DFT results

| formula | space group | system | functional | remark | result |
|---|---|---|---|---|---|
| (11-20)-oriented RbZnP surface | P6_3/mmc, #194 | 4.1 Å slab | DFT-LDA | doubtful: it includes the strain energy of another functional's geometry | E_surf 0.60 J/m^2 |
| Cu2ZnZrS4 | I-42m, #121 | - | r2SCAN meta-GGA | - | bulk modulus B0 80 GPa |
| TmPd2Si2 | I4/mmm | (001) surface, ending in Tm over Si | r2SCAN meta-GGA | - | electron work function 3.00 eV |
| Ca2Al2SiO7 | P-421m | - | r2SCAN+SOC | - | energy separation of the spin-split valence bands 0.00 meV; conduction-band spin splitting 0.00 meV |
| ScRuIn | I4mm, #107 | - | r2SCAN meta-GGA | - | mean atomic volume 18.1 Å³/atom |
| Tb4Ga2O9 | P2_1/c, #14 | - | HSE06 hybrid DFT | 4f levels left out | computed lowest direct bandgap 5.14 eV |
| RbAgZnTe2 | Cmme, #67 | - | HSE06 hybrid DFT | - | computed lowest direct bandgap 2.62 eV; computed fundamental gap including spin–orbit effects 2.25 eV; computed lowest direct bandgap including spin-orbit interaction 2.60 eV |
| RbEr(SeO3)Cl2 | P21/c | - | r2SCAN shifted to the HSE06 gap | - | n (λ = 589 nm, E at 31° to c) 1.66; refractive index along the b axis at 589 nm 1.66; index of refraction at 16° to the a-axis for a wavelength of 589 nm 1.72 |
| orthorhombic Sr3P4(100)/rhombohedral Ba2BiSbO6(11-20) | - | - | r2SCAN+rVV10 with HSE06 band edges | - | ΔEv (Sr3P4 relative to Ba2BiSbO6) 1.03 eV; ΔEc (Sr3P4 relative to Ba2BiSbO6) -0.167 eV |
| ZrMo4O14 | P-1, #2 | - | rev-vdW-DF2 | - | mean atomic volume 15.0 Å³/atom |
| CsRb6Au2O | P1 | - | r2SCAN meta-GGA | - | electric field gradient Vzz at Cs -3.67 ×10²¹ V/m²; EFG asymmetry parameter η at the Cs site 0.90; magnitude of CQ(Cs) 0.304 MHz; position of the highest-frequency peak in the cesium NQR spectrum 0.060 MHz; electric field gradient Vzz at O 0.74 ×10²¹ V/m²; EFG asymmetry parameter η at the O site 0.31 |
| ScCo4Si2 | P42/mnm | - | r2SCAN meta-GGA | - | electric field gradient Vzz at Sc 1.61 ×10²¹ V/m²; EFG asymmetry parameter η at the Sc site 0.09; magnitude of CQ(Sc) 8.55 MHz; position of the highest-frequency peak in the scandium NQR spectrum 1.83 MHz; electric field gradient Vzz at Co 1.45 ×10²¹ V/m²; EFG asymmetry parameter η at the Co site 0.32 |